According to r2SCAN, CoCrN2 (Pna2_1) has a unit cell volume (16 atoms) of 169.9 Å³.
At the SevenNet-0 (machine-learned potential) level, Ga2SSeTe (Cc) shows a unit cell volume of 575.4 Å³ and a number of formula units Z of 4.
At the EAM (force field) level, Al8CoNi7 (Pmmm) shows a unit cell volume of 182.9 Å³ and a number of atoms in the cell of 16.
According to PBE, Sr2Pb2BiAs2Cl3 (Cm) has a unit cell volume of 620.1 Å³ and a number of formula units Z of 2.
According to r2SCAN, GeNiS (P2_13) has a unit cell volume (Z = 4) of 177.7 Å³.
At the r2SCAN level, Hf2Ni2Sn (Immm) shows a unit cell volume of 168.9 Å³ and a number of atoms in the cell of 10.
At the r2SCAN level, Cd5Se2Te3 (R3m) shows a unit cell volume (hexagonal axes) of 978.0 Å³, a number of formula units Z of 3 and a volume per atom of 32.60 Å³.
According to LDA, O4TiV (I-4m2) has a unit cell volume (12 atoms) of 127.8 Å³.